[r²SCAN+rVV10] Mg4GeSi [R-3m, rhombohedral]: volume = 21.2 Å3/atom